In5GaP3Sb3 (P3m1) by GGA-PBEsol → V/N 28.9 A^3/atom
VCr2Ga (Ama2), (011) facet, top layer a half-occupied layer of V, then VCrGa and, on the other side, top layer a half-occupied layer of V, then Cr2Ga by r2SCAN meta-GGA → mean surface energy γ 2.01 J/m², mean direction-averaged surface stress (tensile positive) 1.2 N/m
CuMn3Cr2(PO4)6 (P1) by r²SCAN+U → magnetization 0.11 T, spin polarization at the Fermi level 100 %
CuAlTe2 (I-42d) by r2SCAN meta-GGA → V/N 27.4 A^3/atom